| Formula | Space group | Theory | Electric field gradient Vzz at Ge [×10²¹ V/m²] | EFG asymmetry parameter η at the Ge site | Modulus of the germanium nuclear quadrupole coupling e²Qq/h [MHz] | Highest pure quadrupole resonance frequency of germanium [MHz] |
|---|---|---|---|---|---|---|
| GeSi2As3 | C2/m, No. 12 | r²SCAN+rVV10 | -5.71 | 0.25 | 27.1 | 4.49 |